BaP₃ in C2/m / AFQMC on cohesion (against r²SCAN+rVV10) / cohesive energy correction ΔE_coh from AFQMC: -0.16 eV per atom
CaGeN in C2/m / AFQMC on cohesion (against r²SCAN) / cohesive energy correction ΔE_coh from AFQMC: -0.07 eV per atom
Cs2SiP2 in Ibam / AFQMC on cohesion (against r²SCAN) / cohesive energy correction ΔE_coh from AFQMC: 0.09 eV per atom